r²SCAN + SOC run on RbBaVSe4 [P21/m] finished: valence-band spin-splitting energy = 0.00 meV, valence-band spin-splitting constant = 0.00 eV Å, spin-orbit-induced spin splitting in the conduction band = 0.00 meV, spin-splitting parameter α of the conduction band = 0.00 eV Å
r²SCAN + SOC run on C₅H₄O₃N₂ [Cmc2₁] finished: valence-band spin-splitting energy = 0.00 meV, spin-orbit-induced spin splitting in the conduction band = 0.00 meV
r²SCAN + SOC run on Na₂Zn(OH)₄ [P2₁/c] finished: valence-band spin-splitting energy = 0.00 meV, valence-band spin-splitting constant = 0.00 eV Å, spin-orbit-induced spin splitting in the conduction band = 0.00 meV, spin-splitting parameter α of the conduction band = 0.00 eV Å
r²SCAN + SOC run on MgSb4Se7 [P-3m1] finished: valence-band spin-splitting energy = 0.00 meV, valence-band spin-splitting constant = 0.00 eV Å, spin-orbit-induced spin splitting in the conduction band = 0.00 meV, spin-splitting parameter α of the conduction band = 0.00 eV Å
r²SCAN + SOC run on LiPbAuS₂ [P2/c] finished: valence-band spin-splitting energy = 0.00 meV, valence-band spin-splitting constant = 0.00 eV Å, spin-orbit-induced spin splitting in the conduction band = 0.00 meV, spin-splitting parameter α of the conduction band = 0.00 eV Å
r²SCAN + SOC run on SrLa₂ZnO₅ [I4/mcm] finished: valence-band spin-splitting energy = 0.00 meV, valence-band spin-splitting constant = 0.00 eV Å, spin-orbit-induced spin splitting in the conduction band = 0.00 meV, spin-splitting parameter α of the conduction band = 0.00 eV Å
r²SCAN + SOC run on Cu6PS5Br [R3c] finished: valence-band spin-splitting energy = 0.00 meV, spin-orbit-induced spin splitting in the conduction band = 0.00 meV
r²SCAN + SOC run on Na5TlBr6 [C2/m] finished: valence-band spin-splitting energy = 0.00 meV, valence-band spin-splitting constant = 0.00 eV Å, spin-orbit-induced spin splitting in the conduction band = 0.00 meV, spin-splitting parameter α of the conduction band = 0.00 eV Å
r²SCAN + SOC run on PtC₈H₁₂S₄ [P1̄] finished: valence-band spin-splitting energy = 0.00 meV, valence-band spin-splitting constant = 0.00 eV Å, spin-orbit-induced spin splitting in the conduction band = 0.00 meV, spin-splitting parameter α of the conduction band = 0.00 eV Å
r²SCAN + SOC run on ordered HgIn₀.₅Al₀.₅Cl₂ [Cm] finished: valence-band spin-splitting energy = 4 meV, valence-band spin-splitting constant = 0.42 eV Å, spin-orbit-induced spin splitting in the conduction band = 160 meV
r²SCAN + SOC run on CsLa3CCl6 [C2/m] finished: valence-band spin-splitting energy = 0.00 meV, valence-band spin-splitting constant = 0.00 eV Å, spin-orbit-induced spin splitting in the conduction band = 0.00 meV, spin-splitting parameter α of the conduction band = 0.00 eV Å
r²SCAN + SOC run on Cs₃Rh₂H₉ [P6₃/mmc] finished: valence-band spin-splitting energy = 0.00 meV, valence-band spin-splitting constant = 0.00 eV Å, spin-orbit-induced spin splitting in the conduction band = 0.00 meV, spin-splitting parameter α of the conduction band = 0.00 eV Å
r²SCAN + SOC run on kröhnkite-type Na₂Cd(SeO₄)₂·2H₂O finished: valence-band spin-splitting energy = 0.00 meV, valence-band spin-splitting constant = 0.00 eV Å, spin-orbit-induced spin splitting in the conduction band = 0.00 meV, spin-splitting parameter α of the conduction band = 0.00 eV Å
r²SCAN + SOC run on FrIn₅S₈ [C2/m] finished: valence-band spin-splitting energy = 0.00 meV, valence-band spin-splitting constant = 0.00 eV Å, spin-orbit-induced spin splitting in the conduction band = 0.00 meV, spin-splitting parameter α of the conduction band = 0.00 eV Å
r²SCAN + SOC run on Sr2OSe [P21/c] finished: valence-band spin-splitting energy = 0.00 meV, valence-band spin-splitting constant = 0.00 eV Å, spin-orbit-induced spin splitting in the conduction band = 0.00 meV, spin-splitting parameter α of the conduction band = 0.00 eV Å
r²SCAN + SOC run on CsTlSn2F6 [Amm2] finished: valence-band spin-splitting energy = 5 meV, valence-band spin-splitting constant = 0.15 eV Å, spin-orbit-induced spin splitting in the conduction band = 65 meV, spin-splitting parameter α of the conduction band = 0.66 eV Å
r²SCAN + SOC run on Zn5TeSe4 [R3m] finished: valence-band spin-splitting energy = 0.00 meV, spin-orbit-induced spin splitting in the conduction band = 0.00 meV, spin-splitting parameter α of the conduction band = 0.07 eV Å
r²SCAN + SOC run on TaO₂Cl [Cmcm] finished: valence-band spin-splitting energy = 0.00 meV, valence-band spin-splitting constant = 0.00 eV Å, spin-orbit-induced spin splitting in the conduction band = 0.00 meV, spin-splitting parameter α of the conduction band = 0.00 eV Å
r²SCAN + SOC run on ZnGaCl₄ [P1̄] finished: valence-band spin-splitting energy = 0.00 meV, valence-band spin-splitting constant = 0.00 eV Å, spin-orbit-induced spin splitting in the conduction band = 0.00 meV, spin-splitting parameter α of the conduction band = 0.00 eV Å
r²SCAN + SOC run on C₈H₈CuN₄NaO₂Se₄ [P2₁/c] finished: valence-band spin-splitting energy = 0.00 meV, valence-band spin-splitting constant = 0.00 eV Å, spin-orbit-induced spin splitting in the conduction band = 0.00 meV, spin-splitting parameter α of the conduction band = 0.00 eV Å
r²SCAN + SOC run on Li₃Ga(BO₃)₂ [P1̄] finished: valence-band spin-splitting energy = 0.00 meV, valence-band spin-splitting constant = 0.00 eV Å, spin-orbit-induced spin splitting in the conduction band = 0.00 meV, spin-splitting parameter α of the conduction band = 0.00 eV Å
r²SCAN + SOC run on rock-salt CsH finished: valence-band spin-splitting energy = 0.00 meV, valence-band spin-splitting constant = 0.00 eV Å, spin-orbit-induced spin splitting in the conduction band = 0.00 meV, spin-splitting parameter α of the conduction band = 0.00 eV Å
r²SCAN + SOC run on K2ZnPH [P21/m] finished: valence-band spin-splitting energy = 0.00 meV, valence-band spin-splitting constant = 0.00 eV Å, spin-orbit-induced spin splitting in the conduction band = 0.00 meV, spin-splitting parameter α of the conduction band = 0.00 eV Å
r²SCAN + SOC run on Bi₂B₈O₁₅ [P1̄] finished: valence-band spin-splitting energy = 0.00 meV, valence-band spin-splitting constant = 0.00 eV Å, spin-orbit-induced spin splitting in the conduction band = 0.00 meV, spin-splitting parameter α of the conduction band = 0.00 eV Å